Calculated properties

r2SCAN+U gives CrNiZnO4 (Imma) a net spin moment of 0.57 μB/atom.
PBEsol gives Sc3Hf3MnTeSe (P-6) (spins alternating (10-10) planes) a net spin moment of 0.00 μB/atom.
r2SCAN-L gives CrAgTeF2 (P4/mmm) (parallel magnetic moments) a net spin moment of 0.66 μB/atom.
r2SCAN predicts that ZrNi9Zn2 (P4/mmm) has a net spin moment of 0.23 μB/atom.
r2SCAN gives MgBe13 (Fm-3c) a net spin moment of 0.00 μB/atom.
r2SCAN predicts that ordered TiGe0.125Si0.875 (P-1) has a net spin moment of 0.00 μB/atom.
r2SCAN+rVV10 gives UTl2NaSe4 (P2/m) a net spin moment of 0.00 μB/atom.
r2SCAN gives Al2BaTeO6 (P4mm) a net spin moment of 0.00 μB/atom.
r2SCAN gives InGaTe2 (R3m) a net spin moment of 0.00 μB/atom.
HSE06 gives Bi2FeSrO6 (R3) (parallel magnetic moments) a net spin moment of 0.40 μB/atom.
HSE06 gives a (0001) film of Ni9Pt2Mn (≈12-Å-thick layer, film plane {111} in the underlying cubic frame, outermost Ni exchanged for Pd) a net spin moment of 0.90 μB/atom.
r2SCAN gives CuNi7Co4 (P-3m1) a net spin moment of 1.03 μB/atom.
r2SCAN gives Pt2CeB (P6222) a net spin moment of 0.25 μB/atom.
OFR2 gives BiNiPd6 (P4/mmm) a net spin moment of 0.20 μB/atom.
r2SCAN gives Pt7Co (Fm-3m) (remark: doubtful) a net spin moment of 0.55 μB/atom.
PBEsol predicts that B1 TbTe (remark: doubtful: the cells may be in different spin or electronic states, so their differences needn't come from the stated change) has a net spin moment of 2.81 μB/atom.
r2SCAN predicts that Ti6MoAl3 (P21/m) has a net spin moment of 0.00 μB/atom.
r2SCAN predicts that Pb3Zr5Te (P63/mcm) has a net spin moment of 0.00 μB/atom.
r2SCAN+U predicts that Cr2Te4O11 (P21/c) has a net spin moment of 0.00 μB/atom.
r2SCAN+rVV10 predicts that ordered Mg0.5Zn1.5NI (Pbca) has a net spin moment of 0.00 μB/atom.
HSE06 predicts that Rb2NiBr5 (I4mm) has a net spin moment of 0.12 μB/atom.
r2SCAN gives CuNiZr4 (I422) a net spin moment of 0.00 μB/atom.
r2SCAN+U gives FeP4O12 (P21) a net spin moment of 0.00 μB/atom.
HSE06+D3 gives SnCoBi2O6 (P21/c) a net spin moment of 0.00 μB/atom.